DFT results

Calculations on calcium substituting for tantalum (7-fold site) in Ta$_{3}$B$_{4}$ (Immm, orthorhombic) (substituted fraction x = 1/15) with r2SCAN+SOC (remark: doubtful: it includes the strain energy of another functional's geometry) yield a ΔE$_{sub}$ of 2.77 eV. With PET-OMat-S (machine-learned potential), we obtain for lutetium substituting for yttrium (next to 1 As, 2 P and 3 Te) in Y$_{8}$AsP$_{3}$Te$_{4}$ (R$\bar{3}$m, rhombohedral) (substituted fraction x = 1/16) a ΔE$_{sub}$ of 0.29 eV. Calculations on Mo substituting for Nb (site 1 of 5) in Nb14VPt (P4/mmm) (1 in 28) with DFT-PBEsol yield a ΔE$_{sub}$ of -0.21 eV. Calculations on Pd substituting for Au in Zr2AuAl2 (P4/mbm) (1 in 8) with AM05 (remark: doubtful: it includes the strain energy of another functional's geometry) yield a ΔE$_{sub}$ of -0.21 eV. With r2SCAN+rVV10, we obtain for sulfur substituting for nitrogen (next to 1 Cr, 1 Ti and 4 W) in TiWCr$_{2}$N$_{2}$ (P4mm, tetragonal) (substituted fraction x = 1/8) a ΔE$_{sub}$ of 3.91 eV. With DFT-PBEsol, we obtain for aluminum substituting for nickel (13-fold site) in Fe$_{3}$Co$_{4}$Pt$_{3}$Ni$_{2}$ (Pm, monoclinic) (substituted fraction x = 1/6) a ΔE$_{sub}$ of -1.45 eV. Calculations on Co substituting for Ni in MgNi2 (Fd-3m) (1 in 16) with TM (remark: doubtful: it includes the strain energy of another functional's geometry) yield a ΔE$_{sub}$ of 0.37 eV. Calculations on zinc substituting for cobalt in Co$_{2}$B (I4/mcm, tetragonal) (substituted fraction x = 1/16) with DFT-PBEsol yield a ΔE$_{sub}$ of 0.60 eV.